DFT results

With r2SCAN with HSE06 band edges, we obtain for S vacancy in Sr2Zn2O2SeS (P3m1) (in the growth that favours it most) a formation energy in the +2 charge state with the Fermi level at the valence band maximum of -1.23 eV, a formation energy in the +1 charge state with the Fermi level at the valence band maximum of 0.47 eV, a formation energy in the 0 charge state with the Fermi level at the valence band maximum of 1.82 eV, a formation energy in the -1 charge state with the Fermi level at the valence band maximum of 4.60 eV and a formation energy in the -2 charge state with the Fermi level at the valence band maximum of 7.61 eV.